Computed values

PBE+D3(BJ) gives beta-indium monoselenide a unit cell volume (Z = 4) of 236.3 Å³.
optB86b-vdW gives Ga2GeTe3 (space group R3m) a unit cell volume (hexagonal axes) of 544.5 Å³ and a number of formula units Z of 3.